DFT results

Cu5ZnO8 (F-43m) / r2SCAN / total spin moment: 0.00 μB/formula unit
rhombohedral ThCaH6 (R-3m, rhombohedral) / r2SCAN / net moment: 0.00 μB/formula unit